AgBaSeF (P4/nmm, No. 129) by rev-vdW-DF2 => cell volume (8 atoms) 177.0 Å³
MnB2 (P63/mmc) by OFR2 (remark: doubtful) => cell volume 91.41 Å³, number of atoms in the cell 12
Cs2CdF4 (I4/mmm) by hybrid DFT (HSE06) => cell volume (14 atoms) 302.8 Å³
Mg₄O₅H₂ (P3̄m1, No. 164) by r²SCAN+rVV10 => cell volume 93.72 Å³, number of atoms in the cell 11, volume per atom 8.520 Å³
Tm₂CO (R3̄m, No. 166) by DFT (r2SCAN) => cell volume (hexagonal axes) 172.1 Å³, number of formula units Z 3
ZrMgO₃ (R3̄, No. 148) by rigid-ion Morse (force field) => cell volume (hexagonal axes) 358.7 Å³, number of atoms in the cell 30, volume per atom 11.96 Å³
PbMgSSe (R3m, No. 160) by PET-OMAD-S (machine-learned potential) => cell volume (hexagonal axes, Z = 3) 274.1 Å³, volume per atom 22.84 Å³
GaAl3P3As (P3m1) by hybrid DFT (HSE06) => cell volume (8 atoms) 168.0 Å³, volume per atom 21.00 Å³
InIrZrMg (F4̄3m, No. 216) by MACE-MPA-0+D3(BJ) (machine-learned potential) => cell volume (16 atoms) 282.0 Å³
Cu₂Ni₃P₈ (P1̄, No. 2) by DFT (r2SCAN) => cell volume (Z = 2) 422.8 Å³
BiNa₂SbO₄ (C2, No. 5) by MACE-MPA-0+D3(BJ) (machine-learned potential) => cell volume (16 atoms) 241.1 Å³
MoAgF₆ (P4₂/mcm, No. 132) by r²SCAN+U => cell volume 229.3 Å³, number of atoms in the cell 16